Computed values

With r2SCAN+rVV10 with HSE06 band edges, we obtain for PdCoO2(01-12) on CaMg2N2(0001) (remark: this method failed a lab check: a barrier's change between two metals on one substrate) an electron barrier of 2.65 eV and a hole barrier of 0.659 eV.
Calculations on In3AlP2Sb2 [P3m1] (on the lattice of Ga3AlP2Sb2) with r2SCAN yield a lowest optical phonon at the zone centre (negative if imaginary) of -27.27 cm⁻¹.
With HSE06, we obtain for monoclinic scandium molybdenum oxide (Sc2MoO5) [C2/m] a volume of 11.4 Å³ per atom.
Calculations on a neutral gold-on-rhodium antisite defect in hexagonal gold rhodium oxide (AuRhO2) [P63/mmc] (periodic cell with 32 atoms) with r2SCAN yield a mean outward shift of the defect site's first shell of neighbours of 0.128 Å and a largest shift of a host atom of 0.129 Å.
Calculations on rhombohedral Sb [R-3m] with r2SCAN+rVV10 yield a width of hyperbolic range of 0.00 eV and a mean interband ε2 from 800 to 2500 nm of 68.
Calculations on tetragonal SrMnPF [P4/nmm] (300 K) with r2SCAN yield a frequency below which heat is carried in 100 nm grains (50%) of 90 cm-1 and a frequency below which heat is carried in 100 nm grains (90%) of 188 cm-1.
With r2SCAN, we obtain for orthorhombic cobalt palladium arsenide (Co2Pd4As3) [Amm2] a unscreened plasma energy of free electrons of 3.23 eV, a least unscreened plasma energy over polarisations of 2.35 eV, a lowest plasmon of 19.00 eV, a sunlight absorbed by an opaque piece of 44 %, a daylight through a 10 nm film of 22 % and a width of hyperbolic range of 0.00 eV.
Calculations on hexagonal hafnium nickel phosphide (HfNiP) [P-6m2] with r2SCAN yield an interband ε2 (0.5 eV) of 4.8, an interband ε2 (0.75 eV) of 5.2, an interband ε2 (1 eV) of 9.1, an interband ε2 (1.25 eV) of 13, an interband ε2 (1.5 eV) of 19 and an interband ε2 (2 eV) of 12.
With r2SCAN, we obtain for tetragonal Ca3Sn2 intermetallic [P43212] a hole mass (in the ab plane) of 0.79 m_e and a hole mass (along c) of 0.82 m_e.
With r2SCAN+rVV10, we obtain for a NiGe(011)/CaCd2As2(10-11) junction a shortest distance across of 2.48 Å and an interface dipole of 1.12 eV.
With r2SCAN, we obtain for monoclinic LaNiAu intermetallic [C2/m] a states at the Fermi level per eV per atom of its element (La 5d) of 0.78, a states at the Fermi level per eV per atom of its element (La 4f) of 0.062, a states at the Fermi level per eV per atom of its element (Ni 3d) of 0.63 and a states at the Fermi level per eV per atom of its element (Au 5d) of 0.063.
With r2SCAN, we obtain for rhombohedral copper iron oxide (CuFeO3) [R-3] a largest atomic moment of 3.58 μB, a magnetisation of 0.72 T and a lead of parallel spins over the best other order of 42 meV per magnetic atom.
With r2SCAN+rVV10, we obtain for rhombohedral calcium lead uranium sulfide (Ca2PbUS6) [R3] a calculated least direct gap with spin-orbit coupling of 0.47 eV.
Calculations on marcasite FeTe2 [Pnnm] (at 4.5 GPa) with PET-OMAD-S (machine-learned potential) (remark: without LO-TO splitting) yield a highest zone-center phonon frequency of 287 cm⁻¹.
With r2SCAN, we obtain for Ir-193 Moessbauer spectrometry of orthorhombic Sr3IrZn2 intermetallic [Pnma] an isomer shift against Ir metal (Ir) of 1.47 mm/s.
Calculations on trigonal rubidium silver cerium fluoride (RbAgCeF6) [P312] with r2SCAN shifted to the HSE06 gap yield a refractive index at long wavelengths of 1.50, an electronic permittivity of 2.24, a refractive index at 589 nm of 1.53, a birefringence at long wavelengths of 0.063, a birefringence at 589 nm of 0.090 and a Abbe number of 15.
Calculations on orthorhombic calcium magnesium mercury fluoride (CaMgHgF6) [Imm2] with DD-PBE0 yield a calculated band gap of 7.41 eV.
With LDA (VWN), we obtain for a freestanding sheet of tin indium bismuth telluride (SnInBiTe4) a calculated smallest direct gap of 0.619 eV.
With r2SCAN, we obtain for tetragonal aluminum chromium zirconium nitride (Al3CrZr24N32) [I4/mmm] a contrast of the reflectance between polarisations at 555 nm of 0 points.
Calculations on BaTi4O9 [Pmmn] with HSE06 with spin-orbit coupling where it matters, at 300 K yield a density-of-states mass of the holes in HSE06 of 8.14 mₑ.
With r2SCAN with HSE06 band edges, we obtain for a crystalline AgIr/a-HfO2 stack, with 2 interfacial O atoms per nm² (remark: a learned potential made the glass; doubtful) a hole barrier of 2.767 eV.
Calculations on tetragonal Pd2MnIn intermetallic [P4/mmm] with r2SCAN yield an electrons per atom (filled shells, In 5p) of 2.4 and a band centre from the Fermi level (filled shells, In 5p) of -3.60 eV.
With r2SCAN+rVV10 with HSE06 band edges, we obtain for the Cu2ZnSiS4(010)/ZnTe(110) heterojunction a valence offset (film less substrate) of -0.44 eV and a conduction offset (film less substrate) of 0.22 eV.
Calculations on a Mo(100)/t-ZrO2(001) junction, fit 2 with r2SCAN+rVV10 (remark: this method failed a lab check: work of separation) yield a work of separation of 2.39 J/m².